Calculated properties

Formula & Symmetry & Theory & ħω_p [eV] & Root mean square (RMS) electron velocity on the Fermi surface [×10⁵ m/s] & Product of resistivity and mean free path [×10⁻¹⁶ Ω m²] & Smallest intraband plasma frequency [eV] & ħω_p (max) [eV] & Figure of merit ρλ along the optimal transport axis [×10⁻¹⁶ Ω m²] \\
\hline
Cu₃MgY₂ & #164 & r2SCAN & 3.47 & 3.84 & 16.9 & 3.31 & 3.77 & 15.0 \\